Simulation summary

- LuO6Y3 (space group C2): DFT-r2SCAN S_vib at 50 K 11 J/(mol K), S_vib at 100 K 46 J/(mol K), S_vib at 200 K 130 J/(mol K), S_vib at 298 K 203 J/(mol K), S_vib at 600 K 358 J/(mol K), S_vib at 1000 K 481 J/(mol K)
- Ca2Ge3InPd4 (space group P-4m2): DFT-r2SCAN E above hull 39 meV atom⁻¹, cohesive energy per atom 4.16 eV per atom, DOS at EF 0.45 per eV per atom, Sommerfeld parameter γ from the bare DOS at EF 10.7 mJ/(mol K²), volumetric mass density 7.15 g/cm³